Calculated properties

r²SCAN+rVV10 gives aluminum silicon oxide glass (Al<sub>0.72</sub>Si<sub>0.28</sub>O<sub>1.64</sub>) (remark: a learned potential made the glass; this method failed its lab check; its conductivities tend to be low) an Allen–Feldman (AF) thermal conductivity at T = 300 K of 1.28 W/mK and a D<sub>th</sub> at 300 K of 0.562 mm²/s. r²SCAN+rVV10 gives an amorphous solid of 66.8% SiO2, 33.2% Li2O by moles (remark: a learned potential made the glass; this method failed its lab check; its conductivities tend to be low) an Allen–Feldman (AF) thermal conductivity at T = 300 K of 1.06 W/mK and a D<sub>th</sub> at 300 K of 0.472 mm²/s. r²SCAN+rVV10 predicts that amorphous Ge25Sb14Se55Te6 (remark: a learned potential made the glass; this method failed its lab check; its conductivities tend to be low) has an Allen–Feldman (AF) thermal conductivity at T = 300 K of 0.156 W/mK and a D<sub>th</sub> at 300 K of 0.118 mm²/s. r²SCAN+rVV10 predicts that amorphous Al50Si24Zr14Hf12 oxynitride with 9% N (remark: a learned potential made the glass; this method failed its lab check; its conductivities tend to be low) has an Allen–Feldman (AF) thermal conductivity at T = 300 K of 0.937 W/mK and a D<sub>th</sub> at 300 K of 0.417 mm²/s. r²SCAN+rVV10 predicts that tin indium silicon oxide glass (Sn<sub>0.74</sub>In<sub>0.19</sub>Si<sub>0.07</sub>O<sub>1.905</sub>) (remark: a learned potential made the glass; this method failed its lab check; its conductivities tend to be low) has an Allen–Feldman (AF) thermal conductivity at T = 300 K of 0.754 W/mK and a D<sub>th</sub> at 300 K of 0.313 mm²/s. r²SCAN+rVV10 predicts that AlBaSiSrON glass (23 at.% Al, 10.6 at.% Ba, 6.8 at.% Si, 2.1 at.% Sr, 50.5 at.% O and 6.9 at.% N) (remark: a learned potential made the glass; this method failed its lab check; its conductivities tend to be low) has an Allen–Feldman (AF) thermal conductivity at T = 300 K of 0.696 W/mK and a D<sub>th</sub> at 300 K of 0.366 mm²/s. r²SCAN+rVV10 gives amorphous Ge22Sb22Se56 (remark: a learned potential made the glass; this method failed its lab check; its conductivities tend to be low) an Allen–Feldman (AF) thermal conductivity at T = 300 K of 0.161 W/mK and a D<sub>th</sub> at 300 K of 0.121 mm²/s. r²SCAN+rVV10 predicts that S-As glass (27 at.% As, balance S) (remark: a learned potential made the glass; this method failed its lab check; its conductivities tend to be low) has an Allen–Feldman (AF) thermal conductivity at T = 300 K of 0.175 W/mK and a D<sub>th</sub> at 300 K of 0.125 mm²/s.